DFT results

G0W0 from r2SCAN gives Al1 F4 Rb1 (space group P4/mbm) a minimum direct G0W0 band gap (r2SCAN starting point) of 12.58 eV and a G₀W₀/r²SCAN gap difference Eg(direct) − Eg(fundamental) of 0.15 eV.